Calculated properties

The (112) surface of LaZn3Si (I4mm) was studied in DFT (r2SCAN), where its adsorption energy of whole CH4 in r2SCAN equals -0.22 eV.
Hg3SrF8 (Pm-3m, #221) was studied in hybrid DFT (HSE06) (remark: doubtful: it includes the strain energy of another functional's geometry), where its energy of mixing from SrF2 and HgF2 in the Fm-3m structure equals 4.904 meV/atom.
Within r2SCAN+rVV10, Ba3HfP3 (P21/c) is found to have a states at the Fermi level per eV per atom of its element (Ba 5d) of 0.27, a states at the Fermi level per eV per atom of its element (Hf 5d) of 0.74 and a states at the Fermi level per eV per atom of its element (P 3p) of 0.026.
Al5Ag6 (Cm, #8) was studied in DFT (r2SCAN) (remark: metallic, and in good metals electrons carry most of the heat), where its bulk over shear modulus equals 3.36, its longitudinal sound speed equals 4.46 km/s, its transverse sound speed equals 2.06 km/s, its mean sound speed equals 2.32 km/s, its Debye temperature equals 271 K and its minimum lattice thermal conductivity equals 0.74 W/(m K).
Bi3AsS3 (P21/m, #11) was studied in the Bethe-Salpeter equation for an X-ray absorption spectrum (on r2SCAN's bands) (remark: at one of S's 3 sites), where its cross-section at the first peak of the S K edge by the Bethe-Salpeter equation equals 0.36 Mb.
Within r2SCAN+U, Ti2MnBa3O9 (P63mc, #186) is found to have a mean Bader basin volume (Ba) of 21.1 Å³, a mean Bader basin volume (Mn) of 6.8 Å³, a mean Bader basin volume (Ti) of 6.9 Å³ and a mean Bader basin volume (O) of 12.4 Å³.
Te vacancy in MgCdTe2 (Pmn21) (site 2a at 0 0.41 0.88) was studied in hybrid DFT (HSE06) (remark: further charges may be stable), where its transition level above valence band (+2/0) equals 1.16 eV, its transition level below conduction band (+2/0) equals 1.19 eV, its transition level above valence band (0/-2) equals 2.10 eV and its transition level below conduction band (0/-2) equals 0.25 eV.
IrRb3O4 (I4/mmm, #139) was studied in DFT (r2SCAN), where its mean Bader basin volume (Rb) equals 24.7 Å³, its mean Bader basin volume (Ir) equals 19.9 Å³ and its mean Bader basin volume (O) equals 16.1 Å³.
A substitutional magnesium impurity at the silicon site adjacent to a substitutional boron impurity at the silicon site in 4H-carborundum was studied in hybrid DFT (HSE06) (remark: B_Si–Mg_Si can rearrange into a lower defect), where its transition level above valence band (+1/0) equals 0.31 eV, its transition level below conduction band (+1/0) equals 2.83 eV, its transition level above valence band (0/-1) equals 0.66 eV, its transition level below conduction band (0/-1) equals 2.48 eV, its transition level above valence band (-1/-2) equals 1.05 eV and its transition level below conduction band (-1/-2) equals 2.09 eV.
Within DFT (r2SCAN), the (101) surface of Zr3Pd4Bi2Sb2 (I-42m) (ending in half a plane of Bi over Pd, from the bulk band edges) is found to have a surface electron affinity of 3.84 eV.
Within DFT (r2SCAN), PdNi2Sc5 (I4/mcm, #140) is found to have a nearest neighbours (Ni–Ni) of 2.53 Å, a nearest neighbours (Sc–Ni) of 2.69 Å and a nearest neighbours (Sc–Pd) of 2.93 Å.
Within DFT (r2SCAN), Co2VIn (P4/mmm) is found to have a net magnetic moment of 0.07 μB/atom.
Zn5CoSc6 (Immm, #71) was studied in DFT (PBEsol), where its formation energy equals -0.38 eV/atom.
cadmium monosulfide (R3m, #160) was studied in Stillinger-Weber (force field), where its lowest optical phonon at the zone centre (negative if imaginary) equals 53.90 cm⁻¹.
Mg3Sc4 (I4/mmm, #139) was studied in DFT (r2SCAN), where its states at the Fermi level per eV per atom of its element (Sc 3d) equals 0.65.
Within PET-OMat-S (machine-learned potential), beta-Nb2C (P-31m) (+3.38% shear strain between [11-20] and [1-100]) is found to have an energy relative to the unstrained cell of 4.321 meV/atom and a shear stress of 3.038 GPa.
Within r2SCAN with HSE06 band edges, a substitutional copper impurity at the zinc site in ZnCs3H5 (I4/mcm, #140) is found to have a unpaired electrons (charge +1) of 0.00, a unpaired electrons (charge 0) of 1 and a unpaired electrons (charge -1) of 0.00.
Within DFT (r2SCAN), Cr2GeSe4 (Pnma, #62) is found to have a formation energy of -0.55 eV/atom.
Within DFT (r2SCAN), lanthanum monophosphide (Fm-3m, #225) (in the AmP lattice) (remark: without LO-TO splitting) is found to have a highest zone-center phonon frequency of 204 cm-1.
Within DFT (PBEsol), In5AlAs6 (Pmm2) (remark: without LO-TO splitting) is found to have a highest zone-center phonon frequency of 334 cm-1.
Within PET-OMat-S+D3(BJ) (machine-learned potential), neutral mercury on the cadmium site in Zn2HgCdS4 (I-4, #82) (32-atom supercell, referenced to the pure elements) is found to have a formation energy of 0.98 eV.
In3CuCa4 (P4/mmm, #123) was studied in DFT (r2SCAN), where its bulk modulus equals 39 GPa.
ZnHf3 (Pm-3m, #221) was studied in DFT (r2SCAN), where its states at Fermi level with spin-orbit coupling equals 0.59 per eV per atom and its cohesive energy with spin-orbit coupling equals 4.94 eV/atom.
MoCa3N3 (Cmcm, #63) was studied in hybrid DFT (HSE06), where its sizes of the largest moments within atomic spheres (Mo) equals 0.33 μB.
Ti3GaN2 (P63/mmc, #194) was studied in DFT (r2SCAN), where its ratio of the second-greatest to the greatest of the three principal plasma energies equals 1, its share of sunlight that a flat surface absorbs equals 39 %, its transmittance of daylight through a film 10 nm thick equals 23 %, its plasmonic quality −ε1/ε2 at 633 nm equals 0.33, its reflectance at 633 nm equals 63 % and its contrast of the reflectance between polarisations at 633 nm equals 0 points.
Al2Zn2Ca (P4/nmm, #129) was studied in DFT (r2SCAN), where its nearest neighbours (Zn–Al) equals 2.50 Å and its nearest neighbours (Ca–Zn) equals 3.20 Å.
Within r2SCAN with HSE06 band edges, a substitutional copper impurity at the magnesium site in magnesium carbodiimide (R-3m, #166) (in the growth limit that most favours this defect) is found to have a formation energy with Fermi level in mid gap of 3.33 eV.
Ga5InRh4Ru2 (I4/mmm, #139) was studied in DFT (r2SCAN), where its volume equals 14.0 Å³/atom.
Within DFT (r2SCAN), Ta3NbW (C2/m) is found to have an absorption of a small sphere in water (400 to 700 nm) of 14 μm²/μm³ and an absorption of a small sphere in water (700 to 1350 nm) of 5.6 μm²/μm³.
P-3m1 Pr2O3(0001) on Fd-3m Ge(100), fit 3 was studied in r2SCAN+rVV10, where its work of separation equals 0.907 J/m², its shortest distance across equals 1.81 Å and its interface dipole equals -1.12 eV.
Within HSE06+BSE, ZnSiO3 (R3c) is found to have a reflectance at 589 nm of 9.706 % and a refractive index at 589 nm of 1.905. When ZnSiO3 (amorphous) is measured, the refractive index is 1.65 (at 589 nm).
amorphous B0.43Al0.27Si0.23P0.07O1.685 was studied in r2SCAN+rVV10 (remark: a learned potential made the glass), where its density equals 2.168 g/cm³, its Young's modulus equals 48.446 GPa, its mean coordination of the cations equals 3.652, its mean bond length equals 1.568 Å and its formation energy equals -2.777 eV/atom.